trigonal BiO$_{6}$RuTi (P312, #149), absolute temperature 300 K by r²SCAN => median free path (heat carriers) 7.2 nm, median speed (heat carriers) 2.3 km/s, median lifetime (heat carriers) 4.2 ps
D022 Pd$_{3}$V (I4/mmm, #139), absolute temperature 300 K by r²SCAN => median free path (heat carriers) 13 nm, median speed (heat carriers) 2.3 km/s, median lifetime (heat carriers) 5.3 ps
triclinic AlAs$_{2}$KO$_{7}$ (P-1, #2), absolute temperature 300 K by r²SCAN => median free path (heat carriers) 3.0 nm, median speed (heat carriers) 2.1 km/s, median lifetime (heat carriers) 1.7 ps
monoclinic Al$_{3}$InN$_{4}$ (Cm, #8), absolute temperature 300 K by r²SCAN => median free path (heat carriers) 330 nm, median speed (heat carriers) 4.1 km/s, median lifetime (heat carriers) 79 ps